Simulation summary

DFT (r2SCAN) run on Y3Pd8Cu in R3m finished: absorption cross section per unit volume of a small sphere in water from 400 to 700 nm = 16 μm²/μm³, absorption cross section per unit volume of a small sphere in water from 700 to 1350 nm = 5.8 μm²/μm³
r²SCAN+U run on Na3Sr2MoO6 in C2/m finished: mean atomic volume = 14 Å³/atom
DFT (r2SCAN) run on Ho4Ni2InGe4 in C2/m (remark: metallic, and in good metals electrons carry most of the heat) finished: B/G = 1.57, speed of longitudinal sound waves = 4.46 km/s, sound velocity vT (shear mode) = 2.62 km/s, average acoustic velocity = 2.90 km/s, θD = 321 K, theoretical minimum κL = 0.75 W/(m K)
Boltzmann equation in PET-MAD, on a structure that the potential relaxed and DFT didn't run on Li4ZrTi3Pd4In4 in P-43m, temperature: 300 finished: MLIP-BTE ⟨κ_lat⟩ at 300 K = 3.40 W/(m K), BTE-calculated κ_latt in the direction of easiest heat flow at 300 K (ML interatomic potential) = 3.40 W/(m K), LTC in the most thermally resistive direction at 300 K from the phonon Boltzmann equation with MLIP force constants = 3.40 W/(m K), κph anisotropy ratio (max/min, 300 K, MLFF + BTE) = 1.00, directionally averaged lattice thermal conductivity κL of the isotopically pure crystal at 300 K from the phonon BTE with an ML potential = 3.45 W/(m K), mode-averaged relative phonon linewidth ⟨Γ/ω⟩ (MLFF + BTE, 300 K) = 1.41 %